| Crystal | Symmetry | Case | Functional | Remark | Result |
|---|---|---|---|---|---|
| c-BN(110)–Nb5Si3 interface | - | - | r2SCAN with HSE06 band edges | this method failed its lab check | electron Schottky barrier 2.94 eV; hole Schottky barrier 2.84 eV |
| C14H10ClNO2 | Cc | - | r2SCAN+rVV10 | - | average Bader charge of C 0.19 e; average Bader charge of H 0.12 e; average Bader charge of O -1.17 e; average Bader charge of N -1.29 e; average Bader charge of Cl -0.26 e |
| Pd12AuPb3 | P4/mmm | - | AM05 | - | reflectance at 589 nm 65.22 %; n(589 nm) 3.013; 589 nm extinction coefficient 4.307; n(193 nm) 1.252; 193 nm extinction coefficient 1.674 |
| TiTa2NbC4 | P4mm | (110) face, 8.8 Å film | PBEsol | - | electronic DOS in a window of about ±0.2 eV centered on the Fermi energy 0.305 states/eV per atom |
| Hf5Ta | P-62m | - | HSE06 | - | cell volume per atom 21.9 Å3/atom |
| Sr3Te2Se | P-3m1 | at 600 K | r2SCAN+rVV10 | - | κ_L,a 2.9 W/(m K); κ_L along b 2.9 W/(m K); LTC along the c-axis 3.3 W/(m K) |
| ScGa3 | P6_3/mmc | - | r2SCAN | - | unscreened Drude plasma frequency ħω_p 4.81 eV; minimum Drude plasma frequency over polarization directions 4.27 eV; energy of the lowest plasmon mode 14.52 eV; opaque-surface solar absorptance α_sol 34 %; visible transmittance T_vis at a film thickness of 10 nm 10 %; hyperbolic window width 0.00 eV |
| AuSn2 | R-3m | +0.75% shear strain between [11-20] and [0001] | r2SCAN | - | electronic DOS in a window of about ±0.2 eV centered on the Fermi energy 0.481 states/eV per atom; average electron speed at the Fermi level 9.826 10⁵ m/s; energy relative to the unstrained structure 0.033 meV per atom; tangential stress 0.043 GPa |
| ordered Sr0.75Ca0.25Se | Cmmm | at 600 K | r2SCAN+rVV10 | - | force from third-order IFCs as % of that from second-order IFCs at classical thermal displacements 26; four-phonon share of heat-carrying phonon scattering in per cent 19; off-diagonal contribution to lattice thermal conductivity in percent 6 |
| PdAu2AgIn | P3m1 | on the lattice of CoAu2AgIn | r2SCAN | - | lowest zone-centre optic mode frequency (negative when imaginary) 68.72 cm⁻¹ |
| ScMgGa2 | Cmcm | - | r2SCAN | - | imaginary part of the dielectric constant due to interband transitions at 3 eV 15; imaginary part of the dielectric constant due to interband transitions at 5 eV 8.6 |
| Cd2TeSe | P-4m2 | - | r2SCAN+rVV10 | - | average linear thermal expansion coefficient at room temperature 3.9 ppm/K; mean α_L (300–1000 K) 4.2 ppm/K; α_L (full QHA, 300 K) 4.1 ppm/K; Grüneisen parameter γ at room temperature 0.43; (∂P/∂T)_V at room temperature 0.56 MPa/K; zero-point volume expansion 0.28 % of volume |